## SrCa3Al6O12 (R3m)
DFT (r2SCAN) results
net moment: 0.00 μB/formula unit